Simulation summary

Calculations on Cs2PbCd2Se4 (space group C2/m, No. 12) with r²SCAN+rVV10 yield an electron effective mass along b of 0.30 m_e, a m_e* (10° from [100]) of 0.49 m_e and an electron m* at 10° relative to the a–b plane normal of 1.2 m_e. With r²SCAN+rVV10, we obtain for CsHgBr3 (space group C2/c, No. 15) a m_e* (10° from [100]) of 0.41 m_e, an electron m* at 10° relative to the a–b plane normal of 0.51 m_e and an electron effective mass along b of 0.56 m_e. With r²SCAN+U, we obtain for LaPrCr2O8 (space group I-4m2) a c-axis electron effective mass of 1.5 m_e. Calculations on AsSeBr (space group P2_1/m, No. 11) with r²SCAN+rVV10 yield an electron effective mass along b of 0.24 m_e, an effective mass of electrons in the [10−1] direction of 0.43 m_e and a m_e* (2° from [101]) of 2.1 m_e. Calculations on Pb3In2Cl8 (space group C2/m, No. 12) with r²SCAN+rVV10 yield a m_e* (24° from [101]) of 0.53 m_e, a m_e* (12° from [10−1]) of 0.55 m_e and an electron effective mass along b of 0.61 m_e. Calculations on K3CuNi2F9 (space group C2/m, No. 12) with r²SCAN+U yield an electron effective mass along b of 1.9 m_e and a c-axis electron effective mass of 5.4 m_e. Calculations on NpSeI (space group Pmmn, No. 59) with r²SCAN+rVV10 yield an electron effective mass along a of 1.5 m_e, an electron effective mass along b of 2.9 m_e and a c-axis electron effective mass of 33 m_e. Calculations on RbSrBeCl5 (space group C2/c, No. 15) with r²SCAN+rVV10 yield an electron effective mass m_e* at 2° from c of 0.53 m_e and a conduction-band effective mass normal to that direction of 0.48 m_e. With r²SCAN+rVV10, we obtain for BaAgTeCl (space group P4/nmm, No. 129) an effective mass of conduction electrons within the a–b plane of 0.27 m_e and a c-axis electron effective mass of 0.90 m_e. Calculations on NaUO2F2 (space group P2_1/c, No. 14) with r²SCAN+U yield a c-axis electron effective mass of 3.0 m_e. Calculations on NaMnP2O7 (space group P2_1, No. 4) with r²SCAN+U yield a m_e* (4° from [100]) of 8.2 m_e and an electron effective mass along b of 12 m_e. Calculations on ErYCBr2 (space group P3m1, No. 156) with r²SCAN+rVV10 yield an effective mass of conduction electrons within the a–b plane of 0.36 m_e and a c-axis electron effective mass of 2.5 m_e. Calculations on KPbAs (space group P63mc) with r²SCAN+rVV10 yield an effective mass of conduction electrons within the a–b plane of 0.21 m_e and a c-axis electron effective mass of 0.46 m_e. Calculations on Zr3Sn2Se8 (space group C2/m, No. 12) with r²SCAN+rVV10 yield a m_e* (14° from [100]) of 0.28 m_e, an electron effective mass along b of 0.37 m_e and an electron m* at 14° relative to the a–b plane normal of 3.8 m_e. Calculations on NaZnVCl6 (space group P-31c, No. 163) with r²SCAN+U yield an effective mass of conduction electrons within the a–b plane of 8.9 m_e and a c-axis electron effective mass of 20 m_e. With r²SCAN+rVV10, we obtain for In2AlSbSe6 (space group C2/c, No. 15) a c-axis electron effective mass of 0.31 m_e, an electron effective mass along b of 0.33 m_e and an electron effective mass perpendicular to the bc plane of 6.0 m_e. Calculations on C10H11Br3N4NiO (space group P-1, No. 2) with r²SCAN+rVV10 yield a m_e* (4° from [100]) of 2.2 m_e, an electron m* at 10° relative to the a–b plane normal of 9.2 m_e and an effective electron mass at 15° to the b* axis of 27 m_e. With r²SCAN+U+rVV10, we obtain for RbLiFe2Cl8 (space group C2/m) an electron effective mass perpendicular to the bc plane of 26 m_e, an electron effective mass along b of 36 m_e and a c-axis electron effective mass of 44 m_e. With DFT (r2SCAN), we obtain for ZnSiAsP (space group Cc, No. 9) a m_e* (2° from [100]) of 0.28 m_e, an electron effective mass along b of 0.29 m_e and an electron m* at 2° relative to the a–b plane normal of 0.91 m_e. Calculations on AlSBr (space group C2/m, No. 12) with r²SCAN+rVV10 yield an electron effective mass along b of 0.20 m_e, an electron effective mass m_e* at 7° from c of 1.9 m_e and a m_n* at 7° to the bc-plane normal of 11 m_e. With DFT (r2SCAN), we obtain for Na3DyTm2S6 (space group C2/m, No. 12) an electron effective mass along a of 0.48 m_e, an electron effective mass along b of 0.48 m_e and an out-of-plane (⊥ ab) electron effective mass m* of 0.73 m_e. With r²SCAN+rVV10, we obtain for Cs4VS4 (space group P4_2/nmc, No. 137) an effective mass of conduction electrons within the a–b plane of 4.0 m_e and a c-axis electron effective mass of 8.9 m_e. Calculations on CsTlSiSeS2 (space group C2/m) with r²SCAN+rVV10 yield a m_e* (3° from [10−1]) of 0.74 m_e, an electron effective mass along b of 1.1 m_e and a m_e* (19° from [101]) of 2.0 m_e. Calculations on C2H5N11O2 (space group P-1, No. 2) with r²SCAN+rVV10 yield an electron effective mass m_e* at 3° from c of 9.3 m_e and a m_e* (10° from [100]) of 34 m_e.